First-principles data

When In3AlN4 [Cm] is calculated with derived from HSE06 and from an estimate of the branch point (r2SCAN), the shifted CNL position E_CNL − E_C is 0.376 eV.